Computed values

DFT-PBEsol gives Hf2NiIr (No. 225) a unit cell volume of 261.9 Å³ and a number of formula units Z of 4.